DFT results

compound	symmetry	theory	calculated G0W0 band gap [eV]	lab value
Bi3O2Se3	I4/mmm	G0W0 from r2SCAN	1.03	-
BaSn3O4	P-62c	G0W0 from r2SCAN	3.05	-
SrIn2O4	Pnma	G0W0 from r2SCAN	3.86	band gap 3.6 eV (tunnel structure)
zinc-blende beryllium telluride	-	G0W0 from r2SCAN	3.26	band gap 2.8 eV (indirect)